| Compound | Space group | Method | Ratio of the frequencies just above and just below the lowest phonon gap in r2SCAN (1 for a gapless spectrum) | Phonon zero-point energy computed with the r2SCAN functional [meV/atom] | r²SCAN-calculated S_vib at 298 K [J/(mol K)] |
|---|---|---|---|---|---|
| Hf2N4Zr | Cmcm | r2SCAN, harmonic | 1 | 67.3 | 138.6 |
| BiCa6Cu6P4Sb | Amm2 | r2SCAN, harmonic | 1.15 | 31.4 | 601 |